Q: What does r2SCAN give for zinc-blende BeS [F4̄3m, No. 216] (-1.5% axial strain in the [001] direction)?
A: The calculated band-gap energy is 3.42 eV.
As measured, unstrained BeS (F-43m) has a band gap of 5.5 eV.